{"formula": "Au₃CuGa", "sg": "P1̄, triclinic", "xc": "r²SCAN", "B0 [GPa]": 139}
{"formula": "Rb2BiPuO6", "sg": "Fm-3m", "xc": "r²SCAN+U", "Vzz(Rb) [×10²¹ V/m²]": 0.00, "Vzz(O) [×10²¹ V/m²]": 8.31, "asymmetry parameter of the electric field gradient at O": 0.00, "O quadrupolar coupling magnitude [MHz]": 5.15, "highest nuclear quadrupole resonance frequency of oxygen [MHz]": 1.54}
{"formula": "Mg₂Rh₃Sb", "sg": "Cmmm, orthorhombic", "xc": "r²SCAN", "DOS at EF [per eV per atom]": 0.40}
{"formula": "Ba₂In₃Sn₄Zn", "sg": "P4̄m2, tetragonal", "xc": "r²SCAN", "plasma frequency ωp [eV]": 4.53, "rms Fermi velocity ⟨v_F²⟩^(1/2) [×10⁵ m/s]": 9.83, "product of resistivity and mean free path [×10⁻¹⁶ Ω m²]": 26.5, "minimum plasma frequency [eV]": 1.08, "Drude plasma energy (maximum over directions) [eV]": 5.49, "ρλ along the most favorable axis [×10⁻¹⁶ Ω m²]": 18.5}
{"formula": "GeNb₃O₂₄P₆", "sg": "R3, rhombohedral", "xc": "HSE", "calculated band gap [eV]": 0.65}
{"formula": "CoIrLa", "sg": "Imma, orthorhombic", "xc": "mBEEF", "electronic DOS in a window of about ±0.2 eV centered on the Fermi energy [states/eV per atom]": 0.711}
{"formula": "HfS₄W", "sg": "Cmm2, orthorhombic", "xc": "rSCAN", "electronic DOS in a window of about ±0.2 eV centered on the Fermi energy [states/eV per atom]": 0.531}
{"formula": "CaZn2N2", "sg": "P-3m1", "xc": "Boltzmann equation in r²SCAN", "ratio of coherence conductivity κc to total lattice thermal conductivity κL at 300 K (BTE with the r2SCAN functional) [%]": 2.52, "lattice thermal conductivity anisotropy ratio κ_max/κ_min at 300 K (BTE, r2SCAN)": 1.27, "lattice thermal conductivity along the least conductive direction at 300 K (BTE, r2SCAN) [W/m·K]": 8.15, "mean phonon Γ/ω (r2SCAN, 300 K) [%]": 2.7, "orientationally averaged κ_lat at 300 K from r2SCAN [W/m·K]": 9.62}